r2SCAN run on SrMg6Ag2 [P4/mmm] finished: Sr 4d partial density of states at the Fermi level per eV per Sr atom = 0.76, Ag 4d partial density of states at the Fermi level per eV per Ag atom = 0.034
r2SCAN run on ZrTiRu [Imma] finished: Zr 4d partial density of states at the Fermi level per eV per Zr atom = 0.85, Ti 3d partial density of states at the Fermi level per eV per Ti atom = 0.97, Ru 4d partial density of states at the Fermi level per eV per Ru atom = 0.86
r2SCAN run on Ti₅Mn₄Ga [P4/mmm] finished: Ti 3d partial density of states at the Fermi level per eV per Ti atom = 0.53, Mn 3d partial density of states at the Fermi level per eV per Mn atom = 0.71, Ga 4s partial density of states at the Fermi level per eV per Ga atom = 0.008, Ga 4p partial density of states at the Fermi level per eV per Ga atom = 0.19
r2SCAN run on Nb₆VZn [I4/mmm] finished: Nb 4d partial density of states at the Fermi level per eV per Nb atom = 0.97, V 3d partial density of states at the Fermi level per eV per V atom = 0.94, Zn 3d partial density of states at the Fermi level per eV per Zn atom = 0.034
r2SCAN run on BaRhIn [Pnma] finished: Ba 5d partial density of states at the Fermi level per eV per Ba atom = 0.40, Rh 4d partial density of states at the Fermi level per eV per Rh atom = 0.45, In 5s partial density of states at the Fermi level per eV per In atom = 0.054, In 5p partial density of states at the Fermi level per eV per In atom = 0.46
r2SCAN run on Nb₁₂IrAl₃ [Pmmm] finished: Nb 4d partial density of states at the Fermi level per eV per Nb atom = 1.07, Ir 5d partial density of states at the Fermi level per eV per Ir atom = 0.25, Al 3p partial density of states at the Fermi level per eV per Al atom = 0.28
r2SCAN run on La₂Rh₃Ge [R3̄m] finished: La 5d partial density of states at the Fermi level per eV per La atom = 0.40, La 4f partial density of states at the Fermi level per eV per La atom = 0.073, Rh 4d partial density of states at the Fermi level per eV per Rh atom = 0.33, Ge 4s partial density of states at the Fermi level per eV per Ge atom = 0.040, Ge 4p partial density of states at the Fermi level per eV per Ge atom = 0.35
r2SCAN run on rock-salt lutetium monoselenide [Fm3̄m] finished: Lu 5d partial density of states at the Fermi level per eV per Lu atom = 0.74, Lu 4f partial density of states at the Fermi level per eV per Lu atom = 0.002, Se 4p partial density of states at the Fermi level per eV per Se atom = 0.073
r2SCAN run on neptunium monocarbide [R3̄m] finished: Np 6d partial density of states at the Fermi level per eV per Np atom = 0.20, Np 5f partial density of states at the Fermi level per eV per Np atom = 0.83, C 2p partial density of states at the Fermi level per eV per C atom = 0.25
r2SCAN run on Hf₄InAlN₂ [P6̄m2] finished: Hf 5d partial density of states at the Fermi level per eV per Hf atom = 0.48, In 5s partial density of states at the Fermi level per eV per In atom = 0.010, In 5p partial density of states at the Fermi level per eV per In atom = 0.14, Al 3p partial density of states at the Fermi level per eV per Al atom = 0.16, N 2p partial density of states at the Fermi level per eV per N atom = 0.058
r2SCAN run on Zr₄Rh [Cc] finished: Zr 4d partial density of states at the Fermi level per eV per Zr atom = 0.88, Rh 4d partial density of states at the Fermi level per eV per Rh atom = 0.36
r2SCAN run on Nb₃V₃Ir₂ [Pmm2] finished: Nb 4d partial density of states at the Fermi level per eV per Nb atom = 0.44, V 3d partial density of states at the Fermi level per eV per V atom = 0.75, Ir 5d partial density of states at the Fermi level per eV per Ir atom = 0.27
r2SCAN run on Ta₂Nb₂Mo₃ [R3̄m] finished: Ta 5d partial density of states at the Fermi level per eV per Ta atom = 0.84, Nb 4d partial density of states at the Fermi level per eV per Nb atom = 0.71, Mo 4d partial density of states at the Fermi level per eV per Mo atom = 0.54
r2SCAN run on Nb5Ga2Ge [I4/mcm] finished: Nb 4d partial density of states at the Fermi level per eV per Nb atom = 0.98, Ga 4s partial density of states at the Fermi level per eV per Ga atom = 0.025, Ga 4p partial density of states at the Fermi level per eV per Ga atom = 0.20, Ge 4s partial density of states at the Fermi level per eV per Ge atom = 0.013, Ge 4p partial density of states at the Fermi level per eV per Ge atom = 0.14
r2SCAN run on CaLaPd5Sn2 [P4/mmm] finished: Ca 3d partial density of states at the Fermi level per eV per Ca atom = 0.39, La 5d partial density of states at the Fermi level per eV per La atom = 0.31, La 4f partial density of states at the Fermi level per eV per La atom = 0.044, Pd 4d partial density of states at the Fermi level per eV per Pd atom = 0.16, Sn 5s partial density of states at the Fermi level per eV per Sn atom = 0.037, Sn 5p partial density of states at the Fermi level per eV per Sn atom = 0.57
r2SCAN run on La₃Pd₂Ag₉ [Immm] finished: La 5d partial density of states at the Fermi level per eV per La atom = 0.86, La 4f partial density of states at the Fermi level per eV per La atom = 0.094, Pd 4d partial density of states at the Fermi level per eV per Pd atom = 0.16, Ag 4d partial density of states at the Fermi level per eV per Ag atom = 0.040
r2SCAN run on Ca₃AuAl₃Sn₂ [P6̄2m] finished: Ca 3d partial density of states at the Fermi level per eV per Ca atom = 0.10, Au 5d partial density of states at the Fermi level per eV per Au atom = 0.084, Al 3p partial density of states at the Fermi level per eV per Al atom = 0.14, Sn 5s partial density of states at the Fermi level per eV per Sn atom = 0.040, Sn 5p partial density of states at the Fermi level per eV per Sn atom = 0.15
r2SCAN run on Mo3Al2C [P4132] finished: Mo 4d partial density of states at the Fermi level per eV per Mo atom = 1.06, Al 3p partial density of states at the Fermi level per eV per Al atom = 0.11, C 2p partial density of states at the Fermi level per eV per C atom = 0.073
r²SCAN+rVV10 run on Sb4Se3 [R-3m] finished: Sb 5s partial density of states at the Fermi level per eV per Sb atom = 0.002, Sb 5p partial density of states at the Fermi level per eV per Sb atom = 0.024, Se 4p partial density of states at the Fermi level per eV per Se atom = 0.010
r²SCAN+rVV10 run on Rb₄IrSbCl₁₂ [P4/mmm] finished: Ir 5d partial density of states at the Fermi level per eV per Ir atom = 1.49, Sb 5s partial density of states at the Fermi level per eV per Sb atom = 0.55, Sb 5p partial density of states at the Fermi level per eV per Sb atom = 0.002, Cl 3p partial density of states at the Fermi level per eV per Cl atom = 0.16
r2SCAN run on Zr₃Ga₃Al [C2/m] finished: Zr 4d partial density of states at the Fermi level per eV per Zr atom = 0.82, Ga 4s partial density of states at the Fermi level per eV per Ga atom = 0.007, Ga 4p partial density of states at the Fermi level per eV per Ga atom = 0.13, Al 3p partial density of states at the Fermi level per eV per Al atom = 0.10
r2SCAN run on Ba₂Pd₆GaP [R3̄m] finished: Ba 5d partial density of states at the Fermi level per eV per Ba atom = 0.069, Pd 4d partial density of states at the Fermi level per eV per Pd atom = 0.12, Ga 4s partial density of states at the Fermi level per eV per Ga atom = 0.001, Ga 4p partial density of states at the Fermi level per eV per Ga atom = 0.059, P 3p partial density of states at the Fermi level per eV per P atom = 0.21
r2SCAN run on Ca2Pt2Sn [Immm] finished: Ca 3d partial density of states at the Fermi level per eV per Ca atom = 0.25, Pt 5d partial density of states at the Fermi level per eV per Pt atom = 0.29, Sn 5s partial density of states at the Fermi level per eV per Sn atom = 0.036, Sn 5p partial density of states at the Fermi level per eV per Sn atom = 0.96
r2SCAN run on Zr₄AuZn [P4/mmm] finished: Zr 4d partial density of states at the Fermi level per eV per Zr atom = 0.82, Au 5d partial density of states at the Fermi level per eV per Au atom = 0.067, Zn 3d partial density of states at the Fermi level per eV per Zn atom = 0.016